Calculated properties

Compound	Symmetry	System	Method	Remark	γ [mJ/(mol K²)]
manganese aluminum boride MAB phase (Mn2AlB2)	Cmmm	uniaxial strain ∥ [100]: -1%	PBEsol+DMFT	-	21.425
SrRuP	P4/nmm	-	PBEsol+DMFT	-	4.308
RuIr3	Pm-3m	-	PBEsol+DMFT	-	8.492
MgTi₃C	Pm-3m	lattice parameters set to MgZr₃C values	PBEsol+DMFT	-	12.920
Ni₂CuSb	Fm-3m	-	PBEsol+DMFT	-	5.384
IrNi₆Cu	Fmmm	-	PBEsol+DMFT	-	65.792
ScNbCo₂	P4/mmm	(110) face, d_slab = 4.3 Å	PBEsol+DMFT	-	10.304
Ru₄Bi₇Pb	Cm	-	PBEsol+DMFT	-	12.47
MgY₂Pd₃	P4/mmm	-	PBEsol+DMFT	-	5.946
Ta₂NbN₃	P-62c	-	PBEsol+DMFT	-	1.356
MgCu4Sn-type MgYNi₄	-	-	PBEsol+DMFT	-	14.310
TaV₂C₂	R-3m	under biaxial strain of +0.8% in the (11-20) plane	PBEsol+DMFT	-	7.935
Ni₅Cu	P-6m2	-	PBEsol+DMFT	-	131.22
Y₂Co₄Si₃P	P4mm	uniaxial strain ∥ [110]: +1%	PBEsol+DMFT	-	25.27
Zr₂Mo₂C₃	R-3m	-	PBEsol+DMFT	-	7.497
Cr₃B₄	Immm	-	PBEsol+DMFT	-	14.798
Ti₂TaVGe₂	Immm	-	PBEsol+DMFT	-	9.132
Rh₈Co	I4/mmm	(100) face, d_slab = 8.0 Å	PBEsol+DMFT	not the ground state	56.646
La₂NiSb	Pnma	uniaxial strain ∥ [001]: -2%	PBEsol+DMFT	-	9.432
Cr2NbWN4	P3m1	-	PBEsol+DMFT	-	9.848
W₂Mo₃N₅	P-6m2	-	PBEsol+DMFT	-	14.25
Sc₄Fe₄Si₃Ge	Pm	-	PBEsol+DMFT	-	51.34
Zr₃FeRh₂	P4/mmm	-	PBEsol+DMFT	-	24.414
HfNb2TiO8	Imm2	-	PBEsol+DMFT	-	50.62